DFT results

zinc-blende GaSb (space group F-43m, no. 216); DFT-PBEsol; conventional cell volume: 228.3 Å³; number of formula units Z: 4; volume per atom: 28.53 Å³
Cu₈FeO₂₂Sr₆Y₃ (space group P2/m, no. 10); r²SCAN+U; unit cell volume: 491.2 Å³; number of formula units Z: 1
MnS₂ (space group Pa-3, no. 205); DFT-PBE; cell volume (Z = 4): 168.1 Å³
Mo₂TaTi₂ (space group R-3m, no. 166); MACE-MPA-0 (machine-learned potential); cell volume (hexagonal axes, Z = 3): 246.3 Å³; volume per atom: 16.42 Å³